First-principles data

According to DFT-r2SCAN, orthorhombic Nb12VSn3 [Pmmm] has a states at the Fermi level per eV per atom of its element (Nb 4d) of 1.08, a states at the Fermi level per eV per atom of its element (V 3d) of 0.76, a states at the Fermi level per eV per atom of its element (Sn 5s) of 0.026 and a states at the Fermi level per eV per atom of its element (Sn 5p) of 0.17.
At the DFT-r2SCAN level, orthorhombic Sc5Sb3 [Pnma] shows a log moment slope with log volume of 2.72 and a hydrostatic bulk modulus of 77.5 GPa.
According to DFT-HSE06, a two-dimensional (2D) nanosheet of hexagonal SnZnSeTe [P6_3mc] (1 layer) has a calculated band gap of 1.96 eV.
At the r²SCAN+rVV10 level, HoZrSb [I4/mmm] shows a formation energy of -0.94 eV per atom.